Calculated properties

InAlNSb [Pmm2] by RPBE => cell volume V (4 atoms) 87.83 Å³
TaVNiPt5 [P4/mmm] by r2SCAN meta-GGA => cell volume V 118.1 Å³, number of atoms in the cell 8
Ba2 H6 Pd1 [Fmmm] by r2SCAN meta-GGA => conventional cell volume 552.2 Å³, number of formula units Z 4
Tl3TaS4 [I-43m] by optB88-vdW => unit cell volume (16 atoms) 462.6 Å³, volume per atom 28.91 Å³
Nb1 S4 Sc1 [C2/m] by r2SCAN meta-GGA => conventional cell volume (24 atoms) 591.9 Å³
Ru1 Si2 Ti2 [P4/mbm] by DFT (PBEsol) => unit-cell volume 142.8 Å³, number of formula units Z 2
Ag1 Cu2 Pd3 [P-3m1] by EAM (force field) => volume of the conventional unit cell 85.89 Å³, number of atoms in the cell 6
Ga2 S1 Te1 [R3m] by HSE06 hybrid DFT => unit-cell volume (hexagonal axes) 265.5 Å³, number of atoms in the cell 12
Hf3Co2Cu [P4/mmm] by PET-OMat-S (machine-learned potential) => conventional cell volume 96.48 Å³, number of formula units Z 1, volume per atom 16.08 Å³
Ge16 Mg31 Na1 [I-43m] by B3LYP => unit-cell volume 2125 Å³, number of atoms in the cell 96
ReO3-type AlF3 by DFT (PBEsol) => unit cell volume 46.97 Å³, number of atoms in the cell 4, volume per atom 11.74 Å³
Ge1 Mg2 O6 Ti1 [R3] by r2SCAN meta-GGA => unit cell volume (hexagonal axes, Z = 3) 298.9 Å³, volume per atom 9.964 Å³
RbLaSn2O6 [P4/mmm] by DFT (PBE) => volume of the conventional unit cell (Z = 1) 140.8 Å³
Ag3 Fe4 Pt2 [Imm2] by r2SCAN meta-GGA => unit cell volume (18 atoms) 265.2 Å³
Ge1 Ti1 W1 [P4/nmm] by DFT (PBEsol) => conventional cell volume 90.47 Å³, number of formula units Z 2, volume per atom 15.08 Å³
hcp Pb by DFT (PBE) => unit cell volume 63.73 Å³, number of atoms in the cell 2
Cl1 Fe1 K1 O6 [P312] by HSE06 hybrid DFT => cell volume (Z = 1) 113.9 Å³
Ba2Ga [I4/mmm] by vdW-DF2 => volume of the unit cell (Z = 2) 277.8 Å³
Co1 Lu2 Si3 [P6/mmm] by r2SCAN meta-GGA => unit cell volume 206.8 Å³, number of atoms in the cell 12, volume per atom 17.23 Å³
Al2 As4 Be1 Ge2 [P1] by r2SCAN+rVV10 => unit cell volume 1537 Å³, number of formula units Z 8, volume per atom 21.35 Å³
Ni1 O4 Pb3 [R-3c] by MACE-MPA-0 (machine-learned potential) => unit cell volume (hexagonal axes) 812.7 Å³, number of atoms in the cell 48, volume per atom 16.93 Å³
Ag1 In2 Ni2 [P3m1] by r2SCAN+rVV10 => unit cell volume 83.44 Å³, number of formula units Z 1
Ga1 In3 Se4 [Cmcm] by HISS => conventional cell volume 904.1 Å³, number of atoms in the cell 32, volume per atom 28.25 Å³
Ba1 Cu2 O2 [I4_1/amd] by r2SCAN+U => cell volume (Z = 4) 328.8 Å³, volume per atom 16.44 Å³
Cu2 Ge1 Mg2 O8 Si1 [Imm2] by DFT (PBEsol) => unit cell volume 274.2 Å³, number of formula units Z 2
Ta2WTiSe8 [P-6m2] by rev-vdW-DF2 => unit cell volume 261.1 Å³, number of atoms in the cell 12, volume per atom 21.76 Å³
O6 Sr2 Ti1 Zr1 [P4mm] by rigid-ion Morse (force field) (remark: doubtful) => unit cell volume 133.2 Å³, number of formula units Z 1
Nb4O5S5 [P-1] by DFT (PBEsol) => volume of the conventional unit cell 316.0 Å³, number of formula units Z 1
Au1 Cs3 I2 [I4/mmm] by HISS+SOC => conventional cell volume (12 atoms) 676.2 Å³, volume per atom 56.35 Å³
pyrochlore Sc2Ge2O7 by r2SCAN0 => unit cell volume 868.6 Å³, number of formula units Z 8, volume per atom 9.870 Å³
Co2 Ge1 La1 [R-3m] by SevenNet-0 (machine-learned potential) => volume of the conventional unit cell (hexagonal axes, 12 atoms) 219.0 Å³, volume per atom 18.25 Å³
Ni3 P1 [P4_2/n] by r2SCAN+rVV10 => cell volume V 338.2 Å³, number of formula units Z 8